First-principles data

- C4H10HgS2 [#15]: r2SCAN+rVV10 electron effective mass m* 3.30 m_0
- ferberite (FeWO4) [P2/c], +2.25% biaxial strain in the (001) plane, other dimensions held: PBEsol+DMFT calculated band-gap energy 1.6 eV
- LiPbPO4 [#33]: r²SCAN ΔE_hull 0.0 meV/atom, E_coh 5.01 eV atom⁻¹, calculated density 5.57 g cm⁻³, ΔHf (incl. SOC) -2.223 eV atom⁻¹
- Tl3AgMo2O8 [P-3m1]: r²SCAN electron effective mass m* 2.10 m_0
- ZrTiBi [#63]: r²SCAN principal EFG component Vzz at the Zr site -6.15 ×10²¹ V/m², EFG asymmetry parameter η at the Zr site 0.90, magnitude of CQ(Zr) 26.2 MHz, highest pure quadrupole resonance frequency of zirconium 7.04 MHz, principal EFG component Vzz at the Ti site 1.37 ×10²¹ V/m², EFG asymmetry parameter η at the Ti site 0.32
- CaPdPO6 [P312], on the lattice of BaPdPO6: r²SCAN K0 56 GPa
- cubic double perovskite Ba2ScOsO6: r²SCAN electron effective mass m* 0.72 m_0
- ordered La3AsTe1.5S0.5 [#12]: r2SCAN+rVV10 La–S nearest-neighbor distance 2.96 Å, La–As nearest-neighbor distance 3.02 Å, La–Te nearest-neighbor distance 3.25 Å
- Ba2PdAu3Sb4 [#115]: r2SCAN+rVV10 magnitude of CQ(Pd) 8.59 MHz, highest pure quadrupole resonance frequency of palladium 2.58 MHz
- PbSe(100) with a FePt(001) overlayer: r2SCAN+rVV10 shortest interatomic distance across the interface 2.41 Å
- Ca3Pt2Si4 [#12]: r²SCAN average Ca Bader charge 1.44 e, average Pt Bader charge -2.15 e, average Si Bader charge -0.01 e
- ScCo6As4 [P-6m2]: r²SCAN ωp 1.33 eV, root-mean-square Fermi velocity 1.47 ×10⁵ m/s, product of electrical resistivity ρ and carrier mean free path λ 45.7 ×10⁻¹⁶ Ω m², plasma frequency along the direction where it is lowest 0.81 eV, Drude plasma energy (maximum over directions) 2.00 eV, resistivity × MFP along the best axis 21.6 ×10⁻¹⁶ Ω m²
- Ba3As2P [#189]: PBEsol (remark: without LO-TO splitting) maximum zone-center phonon frequency (no LO-TO splitting) 416 cm^-1
- Ru3Ni2Al5 [P4/mmm]: MACE-MPA-0 (machine-learned potential) c44 106.8 GPa, isotropic Poisson ratio (VRH) 0.262, vL (polycrystal) 6.711 km s⁻¹, S-wave velocity of the polycrystalline material 3.812 km s⁻¹, Debye temperature derived from elastic moduli 536.1 K
- AuAg4CuSn4 [#6], -1% biaxial strain in the (001) plane: r²SCAN (remark: doubtful) D(E) averaged from about 0.2 eV below to about 0.2 eV above EF 0.307 states/eV per atom
- Sr2V0.125Sn0.875O4 [#139], chemically disordered alloy: HSE06 calculated band-gap energy 3.2 eV
- ScRh2Si3 [#139]: r²SCAN principal EFG component Vzz at the Sc site 1.19 ×10²¹ V/m², EFG asymmetry parameter η at the Sc site 0.00, magnitude of CQ(Sc) 6.34 MHz, highest pure quadrupole resonance frequency of scandium 1.36 MHz
- V12MoRu3 [P4/mmm]: r²SCAN imaginary dielectric function ε2 (interband only) at 3 eV 28, imaginary dielectric function ε2 (interband only) at 5 eV 12
- Y3Rh2IrZn3 [P-62m], 193Ir Mössbauer spectrum: r²SCAN isomer shift (IS) at the Ir site relative to Ir metal 1.23 mm/s
- chalcopyrite AgInS2 [I-42d]: HSE06 with spin–orbit coupling intrinsic a-axis conductivity per unit relaxation time (σa/τ) at T = 900 K 0.00056 ×10¹⁸ per Ω m s, σc/τ (undoped, 900 K) 0.00059 ×10¹⁸ per Ω m s
- antifluorite Na2Se, F(Se): r2SCAN+rVV10 with HSE06 band edges (+/0) donor level above the valence band 2.51 eV, (+/0) donor level below the conduction band 0.53 eV
- ordered SrGa0.5Al1.5 [#25]: r²SCAN average Sr Bader charge 1.37 e, average Ga Bader charge -1.94 e, average Al Bader charge -0.27 e
- MgPt3O6 [#65]: HSE06 with spin–orbit coupling S_undoped(600 K) 595 μV/K, S_undoped(900 K) 426 μV/K
- Ni2P5O16 [#13]: r2SCAN+U atomic volume 13 Å³ per atom